DFT results

PET-MAD-S 1.6+D3(BJ) (machine-learned potential) predicts that C$_6$H$_2$Cl$_4$ in P2$_1$/c, #14 (remark: doubtful: it relaxed to a cell whose proportions differ from the given one's by over 8%) has a unit cell volume (24 atoms) of 383.0 Å³ and a volume per atom of 15.96 Å³.

PET-OMAD-S (machine-learned potential) gives the La-Ir-Al compound LaIrAl$_5$ in P4/mmm, #123 a unit cell volume (7 atoms) of 132.3 Å³.

r2SCAN predicts that the Pd-Au-Sn compound PdAu$_3$Sn$_6$ in P3m1, #156 has a volume of the conventional unit cell of 236.5 Å³ and a number of atoms in the cell of 10.

PET-MAD-S 1.6 (machine-learned potential) predicts that Zr2TiVC4 in R3m has a conventional cell volume (hexagonal axes, Z = 3) of 271.8 Å³.

r2SCAN predicts that the Fe-Ni compound Fe$_2$Ni in P$\bar{3}$m1, #164 has a unit-cell volume (Z = 1) of 34.38 Å³.

r2SCAN+rVV10 predicts that the cesium dysprosium oxide CsDyO$_2$ in P6$_3$/mmc, #194 has a unit cell volume (8 atoms) of 145.4 Å³.

PBE predicts that LaRbS2 in R-3m has a unit cell volume (hexagonal axes, Z = 3) of 373.8 Å³.

PBEsol predicts that Ag2CdSnSSe3 in Cm has a conventional cell volume of 420.7 Å³ and a number of formula units Z of 2.

revPBE+D3(BJ) gives Ba$_3$Ca$_3$GaBiO$_2$ in P$\bar{4}$m2, #115 a unit cell volume (Z = 1) of 272.9 Å³.

r2SCAN+rVV10 predicts that the sodium tantalum oxide Na$_3$TaO$_4$ in P2/c, #13 has a unit-cell volume of 189.8 Å³ and a number of formula units Z of 2.

PET-OMAD-S (machine-learned potential) predicts that nickeline (NiAs) in P6$_3$/mmc, #194 has a conventional cell volume of 55.89 Å³ and a number of formula units Z of 2.

r2SCAN+rVV10 gives the cadmium arsenide CdAs$_2$ in I4$_1$22, #98 a unit cell volume (Z = 4) of 298.8 Å³.